DFT results

Fm-3m SrF2(110) on F-43m GaAs(110); HSE06 hybrid DFT (remark: this method missed its lab check); conduction offset (film less substrate): 1.55 eV